[HSE06] SrPtP2O7 (Imma, no. 74): calculated band gap = 2.26 eV
[HSE06] Ag2PbRhF8 (P2/m, no. 10): calculated band gap = 0.00 eV
[r²SCAN] Ba2Pd3AuSn4 (P-4m2, no. 115): resistivity times mean free path along worst axis = 42.0 ×10⁻¹⁶ Ω m²
[r²SCAN + SOC] HgGaSBr (P3m1, no. 156): valence spin splitting = 17 meV, conduction spin splitting = 0.00 meV
[r²SCAN+rVV10] V10Os (C2/m, no. 12): density of states within about 0.4 eV of the Fermi level = 1.236 states/eV per atom
[r²SCAN] TaPd9Al2 (P4/mmm): states at the Fermi level per eV per atom of its element (Ta 5d) = 0.33, states at the Fermi level per eV per atom of its element (Pd 4d) = 0.31, states at the Fermi level per eV per atom of its element (Al 3p) = 0.12
[r²SCAN] Zr2TiIr2 (Immm, no. 71): field gradient Vzz (Zr) = 2.80 ×10²¹ V/m², field gradient's asymmetry (Zr) = 0.46, quadrupole coupling size (Zr) = 11.9 MHz, highest NQR line (Zr) = 3.45 MHz, field gradient Vzz (Ti) = 8.68 ×10²¹ V/m², field gradient's asymmetry (Ti) = 0.61
[r²SCAN] Ir3Ga2Al (P4/mmm): shear modulus = 83.4 GPa, Young's modulus = 225 GPa, Poisson ratio = 0.35, density = 15 g/cm³, hydrostatic bulk modulus = 248 GPa, universal anisotropy index = 0.10
[r²SCAN] Cr4Mn (I4/m): resistivity times mean free path along worst axis = 21.3 ×10⁻¹⁶ Ω m²
[r²SCAN] CuAu5Ga4 (C2/m, no. 12) (remark: metallic, and in good metals electrons carry most of the heat): bulk over shear modulus = 4.43, longitudinal sound speed = 3.24 km/s, transverse sound speed = 1.35 km/s, mean sound speed = 1.53 km/s, Debye temperature = 175 K, minimum lattice thermal conductivity = 0.49 W/(m K)
[r²SCAN] PaCo2Ir (P4/mmm, no. 123): states at the Fermi level per eV per atom of its element (Pa 6d) = 0.17, states at the Fermi level per eV per atom of its element (Pa 5f) = 0.24, states at the Fermi level per eV per atom of its element (Co 3d) = 0.60, states at the Fermi level per eV per atom of its element (Ir 5d) = 0.24
[r²SCAN] ZrCuGa (P63/mmc, no. 194): colour CIELAB (L*) = 77, colour CIELAB (a*) = 2, colour CIELAB (b*) = 3, colour CIELAB (C*) = 4
[r²SCAN+rVV10] Sn2Se3 (R-3m): bulk modulus = 36 GPa
[r²SCAN] TiVGe (I4/mmm, no. 139), uniaxial strain ∥ [100]: -0.5%: volume = 15.0 Å³ per atom
[r²SCAN] ScZrRuGa (P4mm, no. 99): absorption of a small sphere in water (400 to 700 nm) = 11 μm²/μm³, absorption of a small sphere in water (700 to 1350 nm) = 2.8 μm²/μm³
[r²SCAN] PrNi2Si2 (I4/mmm, no. 139): states at the Fermi level per eV per atom of its element (Pr 5d) = 0.70, states at the Fermi level per eV per atom of its element (Ni 3d) = 0.75, states at the Fermi level per eV per atom of its element (Si 3p) = 0.33